Computed values

BEEF-vdW run on cubic BaSrHgGe (space group F4̄3m) finished: conventional cell volume = 534.7 Å³, number of formula units Z = 4
r²SCAN+U run on orthorhombic MnFeCl₄ (space group P2₁2₁2) finished: volume of the conventional unit cell = 263.5 Å³, number of atoms in the cell = 12, volume per atom = 21.96 Å³
PET-OMat-S (machine-learned potential) run on MgCdS2 (space group R3m) finished: unit-cell volume (hexagonal axes, 12 atoms) = 295.2 Å³
PET-MAD-S 1.6 (machine-learned potential) run on tetragonal HfZrAg (space group P4/mmm) finished: unit cell volume = 125.5 Å³, number of formula units Z = 2
DFT (PBE) run on orthorhombic Nb₂VRe₃Ge₃ (space group Ima2) finished: unit cell volume = 562.3 Å³, number of formula units Z = 4
PET-OMAD-S (machine-learned potential) run on hexagonal Ta₄GeC₂P (space group P6̄m2) finished: unit cell volume = 108.8 Å³, number of formula units Z = 1, volume per atom = 13.60 Å³
MS-B86bl run on trigonal In₃As₂Sb (space group P3̄m1) finished: cell volume (6 atoms) = 148.6 Å³
DFT (r2SCAN) run on chalcopyrite MgSnAs₂ (space group I4̄2d) finished: unit-cell volume = 441.9 Å³, number of formula units Z = 4